Calculated properties

Fe-Ni compound Fe₅Ni [Cmmm, orthorhombic] by DFT (r2SCAN) → ΔE_hull 8 meV per atom, cohesive energy 4.71 eV atom⁻¹, DOS at the Fermi level 0.52 per eV per atom, Sommerfeld constant without mass enhancement 7.38 mJ/(mol K²), density ρ 8.05 g/cm^3
MgLaAgP2 [P3m1] by DFT (r2SCAN) → softest optical mode frequency at q = 0 (negative if unstable) 88.59 cm-1, α_V/3 (300 K) 12.15 10⁻⁶/K, basal-plane linear expansion coefficient α_⊥ at 300 K 12.07 10⁻⁶/K, α_c at 300 K 12.31 10⁻⁶/K, overall Grueneisen parameter (T = 300 K) 1.622, isobaric heat capacity C_p at T = 300 K 117.50 J/(mol K)
Sc3NiAl3Si2 [P-62m], (10-10) surface, 5.7 Å film by PBEsol+DMFT → Sommerfeld coefficient γ 7.848 mJ/(mol K²)
tungsten gallium boride WGaB [Cmcm, orthorhombic] by r²SCAN, harmonic → ω_upper/ω_lower of the lowest phonon gap (r2SCAN, 1 if none) 1.52, phonon zero-point energy computed with the r2SCAN functional 56.2 meV per atom, vib. entropy (298 K, r2SCAN) 69.9 J/(mol K)
Ni-Cu compound NiCu [Pmmn, orthorhombic] by DFT (r2SCAN) → ΔE_hull 49 meV per atom, cohesive energy 4.22 eV atom⁻¹, DOS at the Fermi level 1.09 per eV per atom, Sommerfeld constant without mass enhancement 5.12 mJ/(mol K²), density ρ 9.29 g/cm^3
nickel antimonide Ni₃Sb₄ [C2/m, monoclinic], at 7.5 gigapascals by PBEsol+DMFT → Sommerfeld coefficient γ 8.078 mJ/(mol K²)
VMo₂Se₂Te₄ [P3m1, trigonal], +2% (0001) biaxial strain by PBEsol+DMFT → Sommerfeld coefficient γ 22.869 mJ/(mol K²)
tantalum chromium tungsten carbide TaCrW₂C₃ [R3m, rhombohedral], at 6 gigapascals by PBEsol+DMFT → Sommerfeld coefficient γ 10.962 mJ/(mol K²)